With r²SCAN, we obtain for Rb$_{3}$Cd$_{2}$Cl$_{2}$F$_{5}$ [#139] a unit cell volume (Z = 2) of 499.4 Å³.
Calculations on Sc2CoSiAs4 [P-6m2] with PBEsol yield a unit cell volume (8 atoms) of 181.1 Å³.
With HSE06, we obtain for K2CuAuI6 [I4/mmm] a unit cell volume (Z = 2) of 816.9 Å³.
With PBEsol, we obtain for RuNi$_{3}$Si$_{8}$ [#123] a unit cell volume of 161.1 Å³ and a number of formula units Z of 1.
Calculations on TiRu$_{3}$Al$_{2}$ [#65] with BEEF-vdW yield a unit cell volume (Z = 2) of 167.7 Å³.
Calculations on Ag2UF8 [I4/mmm] with PBEsol yield a unit cell volume of 350.2 Å³ and a number of formula units Z of 2.
Calculations on Al$_{2}$Te$_{3}$ [#44] with PBEsol+D3 yield a unit cell volume (Z = 2) of 303.3 Å³ and a volume per atom of 30.33 Å³.
With r²SCAN, we obtain for Sn4HgSeTe4 [I4mm] a unit cell volume (20 atoms) of 612.9 Å³ and a volume per atom of 30.64 Å³.
With rVV10, we obtain for Zr$_{2}$SSe$_{3}$ [#6] a unit cell volume of 152.1 Å³ and a number of formula units Z of 1.
With HSEsol, we obtain for Ba$_{24}$Sb$_{7}$H(BO$_{3}$)$_{8}$ [#8] a unit cell volume (Z = 2) of 3048 Å³.
Calculations on chalcopyrite CdGeAs$_{2}$ with r²SCAN+rVV10 yield a unit cell volume (Z = 4) of 398.7 Å³.
Calculations on Pd$_{5}$Ag$_{2}$Cu [#139] with r²SCAN yield a unit cell volume of 241.2 Å³, a number of formula units Z of 2 and a volume per atom of 15.07 Å³.
Calculations on Ti2SnO6 [P-31m] with r²SCAN+rVV10 yield a unit cell volume (Z = 1) of 96.12 Å³.
Calculations on CBrN [#160] with rVV10 yield a unit cell volume (hexagonal axes) of 190.8 Å³ and a number of formula units Z of 3.
Calculations on Hf2ZrS6 [C2/m] with PBE+D3(BJ) yield a unit cell volume (Z = 2) of 389.9 Å³.
Calculations on AlSb with r²SCAN yield a unit cell volume (Z = 4) of 235.8 Å³ and a volume per atom of 29.47 Å³.
Calculations on SnSi$_{5}$Ge$_{6}$ [#21] with LDA yield a unit cell volume (Z = 2) of 530.9 Å³.
Calculations on Sc$_{4}$NiC$_{2}$Bi [#187] with r²SCAN yield a unit cell volume (8 atoms) of 135.7 Å³.
Calculations on NaAs$_{2}$ [#227] with PBEsol yield a unit cell volume of 508.8 Å³, a number of atoms in the cell of 24 and a volume per atom of 21.20 Å³.
With r²SCAN+SOC, we obtain for Pt$_{2}$Cu$_{3}$ [#84] a unit cell volume (Z = 2) of 130.8 Å³.
Calculations on CsFe$_{2}$GeAs [#107] with r²SCAN yield a unit cell volume (10 atoms) of 247.2 Å³.
Calculations on LiLaSn$_{2}$O$_{6}$ [#146] with SevenNet-0+D3(BJ) (machine-learned potential) yield a unit cell volume (hexagonal axes) of 380.3 Å³ and a number of atoms in the cell of 30.
Calculations on half-Heusler ErPdBi with vdW-DF-cx yield a unit cell volume (Z = 4) of 287.2 Å³.
Calculations on In2Al2P3As [Cm] with r²SCAN yield a unit cell volume of 376.4 Å³ and a number of atoms in the cell of 16.
Calculations on KBaSr$_{2}$CdAsS$_{3}$ [#6] with r²SCAN yield a unit cell volume (Z = 2) of 536.4 Å³.
Calculations on NaH3O2 [Pbca] with rVV10 (remark: doubtful: it relaxed to a cell whose proportions differ from the given one's by over 8%) yield a unit cell volume (Z = 8) of 434.2 Å³.
Calculations on wurtzite CdO with MS2 yield a unit cell volume (4 atoms) of 65.83 Å³.
Calculations on RuIrSi$_{4}$ [#123] with AM05 yield a unit cell volume (6 atoms) of 89.80 Å³.
Calculations on ZrRh$_{4}$Ga$_{3}$ [#166] with PET-MAD-S 1.6 (machine-learned potential) yield a unit cell volume (hexagonal axes, 24 atoms) of 351.5 Å³ and a volume per atom of 14.64 Å³.
With r²SCAN+D4, we obtain for D03 Fe$_{3}$Ga a unit cell volume of 192.6 Å³, a number of atoms in the cell of 16 and a volume per atom of 12.04 Å³.
With r²SCAN, we obtain for CuPdAu$_{7}$ [#149] a unit cell volume of 150.3 Å³ and a number of atoms in the cell of 9.
Calculations on Pd2Si2U [I4/mmm, No. 139] with MACE-MPA-0 (machine-learned potential) yield a unit cell volume of 171.5 Å³ and a number of formula units Z of 2.